HSE06 predicts that DyPaO4 (I41/amd) (remark: 4f levels left out) has a computed direct band gap of 4.66 eV and a computed band gap including spin-orbit coupling of 4.33 eV. r²SCAN predicts that an isolated Al solute atom in rock-salt titanium nitride (Fm-3m, No. 225) (remark: it replaces Ti) has a dissolution energy at saturation of 0.97 eV and a solute misfit volume of -2.0 Å³ per solute atom. B1WC predicts that ordered Cd₀.₄Hg₀.₆S₀.₄Se₀.₆ (Cm, No. 8) (-1.2% biaxial strain in the (100) plane) has a computed bandgap energy of 0.49 eV. r²SCAN+rVV10 predicts that C₇H₉CuMo₃N₅O₁₀ (P2₁/m, No. 11) has an E_hull of 190 meV per atom, a cohesive energy of 5.05 eV per atom and a crystal density of 3.00 g/cm³.